DFT results

intermetallic LaRh2Ir (space group R-3m, rhombohedral), recoil-free γ-ray resonance absorption by iridium-193 by r²SCAN -> average isomer shift relative to Ir metal 1.02 mm/s
intermetallic Co4Ir3 (space group P-1, triclinic), recoil-free γ-ray resonance absorption by iridium-193 by r²SCAN -> average isomer shift relative to Ir metal 0.44 mm/s
intermetallic Ti5Ir4Cu (space group P4/mmm, tetragonal), recoil-free γ-ray resonance absorption by iridium-193 by r²SCAN -> average isomer shift relative to Ir metal 1.50 mm/s
intermetallic Ta6RhIr5 (space group Immm, orthorhombic), recoil-free γ-ray resonance absorption by iridium-193 by r²SCAN -> average isomer shift relative to Ir metal 0.97 mm/s